Calculated properties

Si0.73Zr0.12Ti0.09B0.06O1.97 glass; r2SCAN+rVV10 (remark: a learned potential made the glass); optical dielectric constant: 2.53; static dielectric constant ε_0: 5.31
AlCTaTi [P6_3mc]; r²SCAN; d_NN(Ti–C): 2.11 Å; d_NN(Ta–C): 2.18 Å; d_NN(Ti–Al): 2.85 Å
cubic NaCl (100)/orthorhombic Bi2SiO5 (100) junction; r2SCAN+rVV10; W_sep: 0.728 J m-2; shortest nearest-neighbor distance across the interface: 2.29 Å; interface dipole Δ: -1.13 eV
C2TiW2 [Immm]; OFR2; average volume per atom: 11.7 Å3/atom
Sr2Co(SeO3)3 [P-1]; r2SCAN+U; ΔE to next VB (same spin): 0.06 eV
NbO8P2Yb [C2/m]; r²SCAN; magnetization: 0.076 T; spin polarization P at the Fermi energy: 100 %
KNaTiO3 [C2/c]; HSE06, of the electrons alone, at long wavelengths; linear birefringence: 0.199; n: 1.718
As3GeInZn [Cm], mobile electrons; r2SCAN + spin-orbit coupling (remark: The undoped crystal's own electrons and holes change the coefficient by 10 μV/K or more up to 10¹⁸ per cm³ at 300 K, up to 10¹⁹ at 600 K and up to 10²⁰ at 900 K, and the second set's often at heavier doping and lower temperature too. Those values hang on the gap, and on giving electrons and holes the same relaxation time. r2SCAN usually makes a gap too narrow. HSE06 gives these bands a gap of 0.25 eV); peak τ-scaled power factor σS²/τ at 300 K under the constraint abs(S) ≥ 100 μV K⁻¹: 4.3 ×10¹⁰ W/(m K² s); peak τ-scaled power factor σS²/τ at 600 K under the constraint abs(S) ≥ 100 μV K⁻¹: 19 ×10¹⁰ W/(m K² s)
ordered In0.5Ga0.25Al0.25As0.75P0.25 [Cm]; HSE; min. optical phonon freq. at Γ (imag. as negative): 55.03 cm⁻¹
AuGePd2Sr [P4/nmm]; r²SCAN; imaginary part of the interband dielectric function at 3 eV: 10; imaginary part of the interband dielectric function at 5 eV: 4.1
AuCu3-type Sn3Yb; r²SCAN; density ρ: 8.56 g/cm³; formation energy ΔE_cp relative to the most competing phases: -13 meV/atom; atomisation energy per atom: 3.37 eV/atom
La2MnPd9 [P4/mmm]; r²SCAN; fractional change in magnetic moment per fractional change in volume: 0.20; bulk modulus of elasticity: 128 GPa
BaCaSi [P4/nmm]; r2SCAN+rVV10; formation enthalpy: -0.55 eV/atom
ZnAl2Se4 [Fd-3m]; r²SCAN; electron DOS mass m_de: 1.0 m₀; effective density of states at the conduction band edge at 300 K: 2.5e+19 cm⁻³; energy separation to the next conduction band: 0.00 eV; hole effective mass m_p*: 0.56 m₀; hole density-of-states effective mass: 4.4 m₀; valence band effective density of states N_v at 300 K: 2.3e+20 cm⁻³
Au5Ba2Pd5 [Pmmm]; r²SCAN; compression modulus: 105 GPa
HfTaAg [P4/nmm]; r²SCAN; N(E_F) with SOC: 0.81 per eV per atom
β-trisilicon tetranitride [P6_3/m], oxygen–oxygen complex (O_{i}–O_{i}); PBE0 (remark: O_i–O_i(-4) may not be converged; O_i–O_i can rearrange into a lower defect); charge-state transition level (-2/-4) referenced to the VBM: 4.37 eV
Rb2LiGaCl6 [P-3m1]; r2SCAN+rVV10; ΔE_hull: 7 meV/atom; atomisation energy per atom: 3.38 eV/atom; density ρ: 3.10 g/cm³
AsB6P2Sb3 [P3m1], -2.4% biaxial strain in the (10-10) plane; optPBE-vdW; min. optical phonon freq. at Γ (imag. as negative): 62.27 cm⁻¹
Pd3Te4 [C2/m]; r²SCAN; L*: 87; redness (a*): -1; b* (CIELAB color): 7; metric chroma C*_ab: 7
CsI4RbSn [I4mm]; r2SCAN+rVV10; ΔE_hull: 49 meV/atom; atomisation energy per atom: 2.76 eV/atom; density ρ: 4.03 g/cm³; spin-orbit-corrected formation energy per atom: -1.188 eV/atom
Ru6SnZr5 [Immm]; r²SCAN; PDOS(E_F) of zirconium 4d orbitals per eV per atom of Zr: 0.14; PDOS(E_F) of ruthenium 4d orbitals per eV per atom of Ru: 0.092; PDOS(E_F) of tin 5s orbitals per eV per atom of Sn: 0.005; PDOS(E_F) of tin 5p orbitals per eV per atom of Sn: 0.15
GaIrTiZn [F-43m]; SevenNet-l3i5 (machine-learned potential); min. optical phonon freq. at Γ (imag. as negative): 105.5 cm⁻¹
hafnium oxynitride glass (HfO1.021N0.653); r2SCAN+rVV10 (remark: a learned potential made the glass); c_v (harmonic, 100 K): 0.108 J/(g K); c_v (harmonic, 150 K): 0.157 J/(g K); c_v (harmonic, 200 K): 0.196 J/(g K); c_v (harmonic, 250 K): 0.225 J/(g K); c_v (harmonic, 300 K): 0.247 J/(g K); c_v (harmonic, 400 K): 0.275 J/(g K)